When Co4NiV in C2/m, No. 12 is calculated with r2SCAN (remark: doubtful), the mean distance from Ni to its 12 nearest neighbours is 2.483 Å and the mean distance from Co to its 12 nearest neighbours is 2.496 Å.